With HSE06 with spin–orbit coupling, we obtain for holes in rhombohedral LaAlO3 (R-3c) a peak τ-scaled power factor σS²/τ at 300 K of 37 ×10¹⁰ W/(m K² s), a peak τ-scaled power factor σS²/τ at 600 K of 70 ×10¹⁰ W/(m K² s) and a peak τ-scaled power factor σS²/τ at 900 K of 87 ×10¹⁰ W/(m K² s).

With HSE06 with spin–orbit coupling, we obtain for holes in Sc2GaF9 (P-3m1) a peak τ-scaled power factor σS²/τ at 300 K of 35 ×10¹⁰ W/(m K² s), a peak τ-scaled power factor σS²/τ at 600 K of 47 ×10¹⁰ W/(m K² s) and a peak τ-scaled power factor σS²/τ at 900 K of 53 ×10¹⁰ W/(m K² s).

Calculations on electrons in Bi$_{2}$Ba$_{4}$O (I4/mmm) with r2SCAN with spin–orbit coupling (remark: The undoped crystal's own electrons and holes change the coefficient by 10 μV/K or more up to 10¹⁸ per cm³ at 600 K and up to 10¹⁹ at 900 K, and the second set's often at heavier doping and lower temperature too. Those values hang on the gap, and on giving electrons and holes the same relaxation time. r2SCAN usually makes a gap too narrow. HSE06 gives these bands a gap of 0.48 eV) yield a peak τ-scaled power factor σS²/τ at 300 K of 4.6 ×10¹⁰ W/(m K² s).

Calculations on electrons in CdCu$_{2}$GeTe$_{3}$Se (Cm) with HSE06 with spin–orbit coupling yield a peak τ-scaled power factor σS²/τ at 300 K of 3.0 ×10¹⁰ W/(m K² s), a peak τ-scaled power factor σS²/τ at 600 K of 10 ×10¹⁰ W/(m K² s) and a peak τ-scaled power factor σS²/τ at 900 K of 19 ×10¹⁰ W/(m K² s).

With HSE06 with spin–orbit coupling, we obtain for holes in AlCaB$_{3}$O$_{7}$ (Cmme) a peak τ-scaled power factor σS²/τ at 300 K of 28 ×10¹⁰ W/(m K² s), a peak τ-scaled power factor σS²/τ at 600 K of 39 ×10¹⁰ W/(m K² s) and a peak τ-scaled power factor σS²/τ at 900 K of 43 ×10¹⁰ W/(m K² s).

With HSE06 with spin–orbit coupling, we obtain for electrons in Se$_{2}$S (P2$_{1}$) a peak τ-scaled power factor σS²/τ at 300 K of 23 ×10¹⁰ W/(m K² s), a peak τ-scaled power factor σS²/τ at 600 K of 51 ×10¹⁰ W/(m K² s) and a peak τ-scaled power factor σS²/τ at 900 K of 74 ×10¹⁰ W/(m K² s).

Calculations on electrons in InSe$_{3}$ (P1) with HSE06 with spin–orbit coupling yield a peak τ-scaled power factor σS²/τ at 600 K of 16 ×10¹⁰ W/(m K² s) and a peak τ-scaled power factor σS²/τ at 900 K of 26 ×10¹⁰ W/(m K² s).

With r2SCAN with spin–orbit coupling, we obtain for holes in AlBa$_{2}$H$_{7}$ (C2/c) a peak τ-scaled power factor σS²/τ at 300 K of 14 ×10¹⁰ W/(m K² s), a peak τ-scaled power factor σS²/τ at 600 K of 22 ×10¹⁰ W/(m K² s) and a peak τ-scaled power factor σS²/τ at 900 K of 23 ×10¹⁰ W/(m K² s).

Calculations on holes in PdBa$_{2}$O$_{3}$ (Immm) with HSE06 with spin–orbit coupling yield a peak τ-scaled power factor σS²/τ at 300 K of 8.7 ×10¹⁰ W/(m K² s), a peak τ-scaled power factor σS²/τ at 600 K of 17 ×10¹⁰ W/(m K² s) and a peak τ-scaled power factor σS²/τ at 900 K of 34 ×10¹⁰ W/(m K² s).

Calculations on electrons in CaSrO$_{2}$ (P4/mmm) with r2SCAN with spin–orbit coupling yield a peak τ-scaled power factor σS²/τ at 300 K of 11 ×10¹⁰ W/(m K² s), a peak τ-scaled power factor σS²/τ at 600 K of 31 ×10¹⁰ W/(m K² s) and a peak τ-scaled power factor σS²/τ at 900 K of 56 ×10¹⁰ W/(m K² s).

With r2SCAN with spin–orbit coupling, we obtain for holes in BiYO$_{3}$ (C2/m) a peak τ-scaled power factor σS²/τ at 300 K of 10 ×10¹⁰ W/(m K² s), a peak τ-scaled power factor σS²/τ at 600 K of 18 ×10¹⁰ W/(m K² s) and a peak τ-scaled power factor σS²/τ at 900 K of 24 ×10¹⁰ W/(m K² s).

Calculations on holes in kesterite copper magnesium tin selenide with HSE06 with spin–orbit coupling yield a peak thermoelectric power factor per relaxation time at 300 K for a thermopower magnitude of 100 μV/K or more of 9.3 ×10¹⁰ W/(m K² s).

With r2SCAN with spin–orbit coupling, we obtain for electrons in Sn$_{2}$CaS$_{3}$ (I4/mmm) (remark: The undoped crystal's own electrons and holes change the coefficient by 10 μV/K or more up to 10¹⁹ per cm³ at 600 K and up to 10¹⁹ at 900 K, and the second set's often at heavier doping and lower temperature too. Those values, of which some even have their sign reversed, hang on the gap, and on giving electrons and holes the same relaxation time. r2SCAN usually makes a gap too narrow. HSE06 gives these bands a gap of 0.47 eV) a peak thermoelectric power factor per relaxation time at 900 K for a thermopower magnitude of 100 μV/K or more of 38 ×10¹⁰ W/(m K² s).

With HSE06 with spin–orbit coupling, we obtain for electrons in InAlTeO6 (P-31c) a peak τ-scaled power factor σS²/τ at 300 K of 2.3 ×10¹⁰ W/(m K² s), a peak τ-scaled power factor σS²/τ at 600 K of 6.3 ×10¹⁰ W/(m K² s) and a peak τ-scaled power factor σS²/τ at 900 K of 11 ×10¹⁰ W/(m K² s).

With HSE06 with spin–orbit coupling, we obtain for electrons in Cd$_{2}$HgO$_{3}$ (Imm2) a peak τ-scaled power factor σS²/τ at 600 K of 2.8 ×10¹⁰ W/(m K² s) and a peak τ-scaled power factor σS²/τ at 900 K of 5.8 ×10¹⁰ W/(m K² s).

With r2SCAN with spin–orbit coupling, we obtain for electrons in iridium diphosphide (P2$_{1}$/c) (remark: The undoped crystal's own electrons and holes change the coefficient by 10 μV/K or more up to 10¹⁸ per cm³ at 600 K and up to 10¹⁹ at 900 K, and the second set's often at heavier doping and lower temperature too. Those values, of which some even have their sign reversed, hang on the gap, and on giving electrons and holes the same relaxation time. r2SCAN usually makes a gap too narrow. HSE06 gives these bands a gap of 1.17 eV) a peak τ-scaled power factor σS²/τ at 300 K of 4.2 ×10¹⁰ W/(m K² s), a peak τ-scaled power factor σS²/τ at 600 K of 11 ×10¹⁰ W/(m K² s) and a peak τ-scaled power factor σS²/τ at 900 K of 21 ×10¹⁰ W/(m K² s).